Computed values

InAl3Ga2N6 [Cm] by GGA-PBEsol => cell volume (Z = 2) 276.6 Å³
L21 TiFe2Ge by BEEF-vdW => unit-cell volume (16 atoms) 194.1 Å³
MnTe [P63/mmc] by MACE-MPA-0 (machine-learned potential) => cell volume V (Z = 2) 95.68 Å³
Mg4Pt2PdCu [R-3m] by r2SCAN+rVV10+SOC => unit cell volume (hexagonal axes, Z = 3) 366.0 Å³, volume per atom 15.25 Å³
TaNbN2 [P3m1] by PET-OMat-S (machine-learned potential) => cell volume 53.57 Å³, number of formula units Z 1
Ba2Cu3AlGe4 [P-4m2] by r2SCAN meta-GGA => unit cell volume 204.3 Å³, number of atoms in the cell 10
RhNi5Al6 [P4/mmm] by r2SCAN meta-GGA => cell volume V 143.9 Å³, number of formula units Z 1, volume per atom 11.99 Å³
V3C [Pmmn] by GGA-PBEsol => cell volume V 90.28 Å³, number of atoms in the cell 8, volume per atom 11.29 Å³
Sc2NbSb [Ama2] by GGA-PBEsol => unit cell volume (Z = 4) 321.6 Å³
InGa3Te4 [P3] by r2SCAN+rVV10 => conventional cell volume 1850 Å³, number of formula units Z 7, volume per atom 33.03 Å³
CO2 [Pbcn] by optB86b-vdW => unit-cell volume 171.6 Å³, number of formula units Z 4
zinc-blende GaN by DFT-LDA => unit cell volume (Z = 4) 92.04 Å³
minium (Pb3O4) by MACE-MPA-0 (machine-learned potential) => unit cell volume (28 atoms) 551.6 Å³
Ni9Ag2AuC3 [P-3m1] by GGA-PBEsol => unit cell volume 162.6 Å³, number of atoms in the cell 15
SnGeSi6 [Pm] by GGA-PBEsol => cell volume V 174.8 Å³, number of formula units Z 1
CaSnMoO6 [P312] by MACE-MPA-0 (machine-learned potential) => unit cell volume (9 atoms) 125.3 Å³